Simulation summary

HfZrB4 in Pmmm | r²SCAN (remark: metallic, and in good metals electrons carry most of the heat) | electronic heat conductivity λe at 300 K by the Wiedemann–Franz–Lorenz law: 140 W/m-K | K/G: 1.02 | longitudinal sound velocity vL: 8.20 km s⁻¹ | speed of sound (transverse waves): 5.35 km s⁻¹ | Debye sound velocity vD: 5.86 km s⁻¹ | Debye temperature (ΘD): 808 K | κph,min: 2.3 W/m-K